InTlSiF6 (P3m1)
functional: HSE
calculated E_gap: 4.99 eV

Nb2Si (I4/mcm)
functional: GGA-PBEsol
calculated E_gap: 0.00 eV

AgTlNa2Br6 (R3)
functional: r2SCAN+rVV10
calculated E_gap: 0.73 eV

Zn3Ti2Sc3 (Immm)
functional: r²SCAN
calculated E_gap: 0.00 eV

Gd2MnSbO7 (Imma)
functional: HSE
calculated E_gap: 1.69 eV

GeSiH3 (C2/m)
functional: r2SCAN+rVV10
calculated E_gap: 2.70 eV

C21H36O8 (P1)
functional: HSE
calculated E_gap: 6.36 eV

Cs2N3I (P4/mbm)
functional: HSE
calculated E_gap: 5.32 eV

Sn3GeS2Se6 (P3m1), +1.6% biaxial strain in the (0001) plane
functional: DFT-LDA
remark: doubtful: the gap is so narrow that the bands may be crossed or inverted
calculated E_gap: 0.06 eV

Zr2NbRu (P4/mmm)
functional: r²SCAN
calculated E_gap: 0.00 eV

WOF4 (tungsten oxytetrafluoride) (I4/m)
functional: r2SCAN+U+rVV10
calculated E_gap: 5.34 eV

ZnBeGe2As4 (I-42m)
functional: HSE
calculated E_gap: 0.46 eV

Ta2BiK3O9 (P-3m1)
functional: HSE
calculated E_gap: 2.98 eV

NaMnO2 (sodium manganese dioxide) (P2/c), +0.75% uniaxial strain along [001]
functional: HSE
calculated E_gap: 3.48 eV

InAlO2 (I4mm), -2% uniaxial strain along [110]
functional: DD-r2SCANH
calculated E_gap: 4.17 eV

PdLiNaSe2 (Cmc21)
functional: r2SCAN+rVV10
calculated E_gap: 0.85 eV